Calculated properties

| compound | space group | method | result |
|---|---|---|---|
| rhombohedral Cu₂SnCl₆ | R3̄ | PET-OMat-S+D3(BJ) (machine-learned potential) | volume of the conventional unit cell (hexagonal axes, 27 atoms) 614.0 Å³; volume per atom 22.74 Å³ |
| orthorhombic Mg₅ZnS₆ | Cmmm | MACE-MPA-0 (machine-learned potential) | volume of the unit cell (24 atoms) 421.5 Å³; volume per atom 17.56 Å³ |
| In | I4/mmm | LDA | conventional cell volume 49.16 Å³; number of atoms in the cell 2; volume per atom 24.58 Å³ |
| hexagonal CdZnSSe | P6̄m2 | LDA | unit cell volume 197.9 Å³; number of formula units Z 2 |
| trigonal Ra₅Ta₄O₁₅ | P3̄m1 | HSE06 | volume of the unit cell 360.5 Å³; number of formula units Z 1; volume per atom 15.02 Å³ |
| orthorhombic CsLi₂Bi | Pmmn | LDA | volume of the conventional unit cell (8 atoms) 247.3 Å³ |
| orthorhombic C₂HgN₂O₂ | Cmce | r2SCAN+D3(BJ) | cell volume 419.9 Å³; number of formula units Z 4 |
| monoclinic selenium monosulfide (SeS) | C2 | LDA | conventional cell volume 257.5 Å³; number of atoms in the cell 12; volume per atom 21.46 Å³ |
| ZrO(C4O4) | P4/m | r2SCAN+rVV10 | unit-cell volume 146.4 Å³; number of atoms in the cell 10 |
| Tb3As2S | Immm | r2SCAN | unit cell volume 284.0 Å³; number of formula units Z 2 |
| trigonal UAs₂O₆ | P3̄m1 | r2SCAN | unit-cell volume 106.8 Å³; number of formula units Z 1 |
| orthorhombic BaW₂O₆ | Cmcm | HSE06 | cell volume 502.2 Å³; number of atoms in the cell 36 |
| rhombohedral SrMnF₆ | R3̄m | PET-OMat-S (machine-learned potential) | volume of the unit cell (hexagonal axes) 314.9 Å³; number of atoms in the cell 24 |
| hexagonal La₃SbSe₂ | P6₃/mmc | r2SCAN+rVV10 | conventional cell volume (Z = 2) 364.0 Å³; volume per atom 30.33 Å³ |
| Pd3AgAuSn | Pm | OFR2 | cell volume (6 atoms) 97.35 Å³ |
| NaAu3S2 | C2/m | r2SCAN | cell volume (Z = 4) 559.4 Å³ |